Computed values

Nd5Ir2 in C2/c; DFT-r2SCAN; Nd-5d N(E_F) per eV per Nd atom: 1.01; Ir-5d N(E_F) per eV per Ir atom: 0.27